First-principles data

| compound | space group | theory | calculated VBM–CBM gap [eV] |
|---|---|---|---|
| BaSrICl3 | R3m | HSE06 | 5.76 |